Computed values

Q: What does r²SCAN+D4 give for Y5N3F4 in R-3m, No. 166?
A: The photon-energy span of the optically clear window above the lowest-lying plasmon mode is 1.30 eV, the width of the spectral range with hyperbolic behavior is 1.35 eV, the C* is 55, the CIELAB lightness is 65, the colour coordinate a* is 1 and the b* value is 55.